{"compound": "InAs3Se6", "space_group": "#11", "method": "r2SCAN+rVV10", "unit cell volume [Å³]": 505.4, "number of atoms in the cell": 20, "volume per atom [Å³]": 25.27}